r2SCAN meta-GGA predicts that CaAgAu (space group C2/m) has a heat of formation of -0.6 eV/atom.

MACE-MPA-0 (machine-learned potential) gives YSi2Ge2 (space group P-3m1) a heat of formation of -0.2 eV/atom.

r2SCAN meta-GGA predicts that La4Y2O9 (space group C2/m) has a heat of formation of -3.7 eV/atom.

r2SCAN meta-GGA gives NaCuHfTe2S (space group Cmcm) a heat of formation of -1.0 eV/atom.

r2SCAN meta-GGA gives Sr2RhIr3As4 (space group P-4m2) a heat of formation of -0.7 eV/atom.

HSE06 hybrid DFT predicts that Cd2GeSiP4 (space group I-4) has a heat of formation of -0.2 eV/atom.

DFT (PBEsol) gives Ca2VRh3 (space group R-3m) a heat of formation of -0.4 eV/atom.

r2SCAN meta-GGA gives Mg7Ag2 (space group C2/m) a heat of formation of -0.1 eV/atom.

r2SCAN+SOC predicts that Be3HgS3Se (space group P3m1) has a heat of formation of -0.8 eV/atom.

DFT-LDA predicts that BaCaBiF (space group P4/nmm) has a heat of formation of -2.1 eV/atom.

SOGGA gives NiMoCl6 (space group R-3) a heat of formation of -0.8 eV/atom.

r2SCAN+rVV10 gives Fr2Na3Cl5 (space group Immm) a heat of formation of -2.1 eV/atom.

r2SCAN meta-GGA predicts that KIr2GeP (space group I4mm) has a heat of formation of -0.6 eV/atom.

DFT (PBEsol) gives Al2Si2SbP (space group Pm) (superlattice with a 1 + 1 repeat) a heat of formation of -0.1 eV/atom.

r2SCAN meta-GGA predicts that CuAuGa (space group P4_2/mmc) has a heat of formation of -0.1 eV/atom.

DFT (PBEsol) gives Ba2SrWO6 (space group C2/m) a heat of formation of -2.9 eV/atom.

r2SCAN meta-GGA gives pyrochlore AgSbO3 a heat of formation of -1.1 eV/atom.

r2SCAN meta-GGA gives MnCo6As4 (space group P-6m2) a heat of formation of -0.1 eV/atom.

r2SCAN meta-GGA predicts that Be2CuScTe4 (space group I-42m) has a heat of formation of -0.6 eV/atom.

HSE06 hybrid DFT gives MgAg8Sn2 (space group C2/m) (remark: doubtful: it includes the strain energy of another functional's geometry) a heat of formation of 0.0 eV/atom.

r2SCAN meta-GGA gives Mg2NiIr3Ge4 (space group P-4m2) a heat of formation of -0.3 eV/atom.

PET-OMat-S (machine-learned potential) gives Zr3NbN (space group Pm-3m) a heat of formation of -0.7 eV/atom.

r2SCAN meta-GGA predicts that SrPdZnSb2 (space group P4/nmm) has a heat of formation of -0.7 eV/atom.

r2SCAN+rVV10 gives Sc2CoCuSn2 (space group P3m1) a heat of formation of -0.5 eV/atom.

r2SCAN meta-GGA gives NaBaUN3 (space group C2/c) a heat of formation of -1.1 eV/atom.

r2SCAN meta-GGA predicts that SrCa2In2N4 (space group P2_1/m) has a heat of formation of -0.7 eV/atom.

DFT (PBEsol) gives Fe6AlGe (space group P4/mmm) a heat of formation of -0.2 eV/atom.

SG4 gives Hg2SnSiAs4 (space group I-4) a heat of formation of 0.0 eV/atom.

HSE06 hybrid DFT gives Ti3CuGa3 (space group C2/m) (remark: doubtful: it includes the strain energy of another functional's geometry) a heat of formation of -0.4 eV/atom.

r2SCAN meta-GGA predicts that Sc2Pt3AuSi4 (space group P-4m2) has a heat of formation of -0.9 eV/atom.

DFT-LDA predicts that Ta3NbC2Se4 (space group Cm) (remark: doubtful: it includes the strain energy of another functional's geometry) has a heat of formation of -0.8 eV/atom.

r2SCAN meta-GGA gives LiOsO3 (space group R-3) a heat of formation of -1.4 eV/atom.